DFT results

r2SCAN+SOC run on LuScS2F2 (Imma, No. 74) finished: unit-cell volume (24 atoms) = 349.2 Å³
rVV10 run on Al2PAs (P3m1, No. 156) finished: unit-cell volume = 89.74 Å³, number of formula units Z = 1, volume per atom = 22.43 Å³
r²SCAN run on CdHgZn2Se4 (P3m1, No. 156) finished: unit-cell volume = 206.9 Å³, number of formula units Z = 1
rev-vdW-DF2 run on FeSe (iron selenide) (P4/nmm, No. 129) (remark: doubtful) finished: unit-cell volume (4 atoms) = 72.52 Å³
PBEsol run on cubic barium stannate finished: unit-cell volume (Z = 1) = 70.03 Å³
r2SCAN+rVV10 run on TlCuWS4 (I-4) finished: unit-cell volume (14 atoms) = 333.3 Å³
r2SCAN+U run on α-VO(SO4) (P4/n) finished: unit-cell volume (Z = 2) = 159.0 Å³
PBE run on ordered LiBiSe1.5S0.5 (Imm2, No. 44) finished: unit-cell volume = 385.9 Å³, number of atoms in the cell = 16
r²SCAN run on SrNdON (P4/mmm) finished: unit-cell volume = 68.60 Å³, number of formula units Z = 1, volume per atom = 17.15 Å³
r²SCAN run on TiCuZn11 (C2/m, No. 12) finished: unit-cell volume (26 atoms) = 366.9 Å³
r²SCAN run on P2O5 (P321) finished: unit-cell volume (7 atoms) = 89.32 Å³, volume per atom = 12.76 Å³
r²SCAN run on VPbO2 (R-3m) finished: unit-cell volume (hexagonal axes, Z = 3) = 174.0 Å³